Calculated properties

hexagonal VW3Se8 (space group P-6m2) | HSE06 | computed smallest direct gap: 0.41 eV